Computed values

[ensemble Monte Carlo (on r2SCAN's valleys corrected by HSE06)] chalcopyrite magnesium silicon arsenide, bands: hse06, direction: fastest, kelvin: 300, field: 100, length: 50: Monte Carlo electron mobility along the field = 570 cm2/V·s